First-principles data

Formula, Space group, Functional, Result
Pd₃Ga₂, R-3m, DFT (r2SCAN), V_zz at the Ga nucleus 6.30 ×10²¹ V/m²; electric field gradient asymmetry η at the gallium nucleus 0.00; magnitude of e²qQ/h at the Ga site 26.0 MHz; highest Ga NQR frequency 13.0 MHz
BaMgPdSn₂, P4/nmm, DFT (r2SCAN), V_zz at the Ba nucleus 7.05 ×10²¹ V/m²; electric field gradient asymmetry η at the barium nucleus 0.00; magnitude of e²qQ/h at the Ba site 40.2 MHz; highest Ba NQR frequency 20.1 MHz; V_zz at the Mg nucleus -0.48 ×10²¹ V/m²; electric field gradient asymmetry η at the magnesium nucleus 0.00
NiMnSnSe₃, P2₁/m, r2SCAN+rVV10, V_zz at the Ni nucleus 2.48 ×10²¹ V/m²; electric field gradient asymmetry η at the nickel nucleus 0.09; magnitude of e²qQ/h at the Ni site 9.71 MHz; highest Ni NQR frequency 4.86 MHz; V_zz at the Mn nucleus -1.29 ×10²¹ V/m²; electric field gradient asymmetry η at the manganese nucleus 0.88
Hf₃Rh₂Ga₃, P-62m, DFT (r2SCAN), V_zz at the Hf nucleus 21.9 ×10²¹ V/m²; electric field gradient asymmetry η at the hafnium nucleus 0.34; magnitude of e²qQ/h at the Hf site 1782 MHz; highest Hf NQR frequency 377 MHz; V_zz at the Rh nucleus 11.6 ×10²¹ V/m²; electric field gradient asymmetry η at the rhodium nucleus 0.00